{"compound": "(101)-oriented CaNi4Sn2 surface", "space_group": "I4/mcm, no. 140", "system": "8.1 Å slab", "method": "PBEsol", "calculated bandgap energy [eV]": 0.0}